Calculated properties

We ran HSE06 hybrid DFT on K<sub>2</sub>CdGe (Cmcm) (at a pressure of 1 GPa) and found that its maximum first-shell K–neighbour separation r<sub>max</sub> is 4.355 Å and its ΔV/V<sub>0</sub> is -5.272 %.